DFT results

When strontium zirconium niobium oxide (Sr2ZrNbO6) (space group C2/m, monoclinic) is calculated with DFT-r2SCAN, the Nb-site bond length averaged over the 6 nearest neighbours is 2.025 angstrom.